When TcSr2O3N [#63] is calculated with r2SCAN, the total spin moment per formula unit is 0.00 μB.
When MnCrO4 [#65] is calculated with PBE (remark: other calculations of this phase find no net moment), the total spin moment per formula unit is 0.97 μB.
We ran r²SCAN+rVV10 on IrSnS4 [#11] and found that its total spin moment per formula unit is 0.00 μB.
We ran PBE on LaBi [Fm-3m] and found that its total spin moment per formula unit is 0.00 μB.
We ran vdW-DF-C09 on SnFeS3 [#160] (remark: not the ground state) and found that its total spin moment per formula unit is 1.35 μB.
When Mg2ZnSe2S [Cmc21] is calculated with HSE06, the total spin moment per formula unit is 0.00 μB.
We ran PBEsol on Ce4H7N7 [#6] and found that its total spin moment per formula unit is 0.00 μB.
We ran r²SCAN+U on MnAs2O6 [#162] and found that its total spin moment per formula unit is 0.00 μB.